Simulation summary

| Crystal | Symmetry | Method | Result |
|---|---|---|---|
| Nb$_{2}$AsP | Pc, no. 7 | GGA-PBEsol | unit cell volume (8 atoms) 130.7 Å³ |
| HfW$_{2}$O$_{6}$ | Pbcn, no. 60 | r²SCAN | unit cell volume 413.6 Å³; number of formula units Z 4; volume per atom 11.49 Å³ |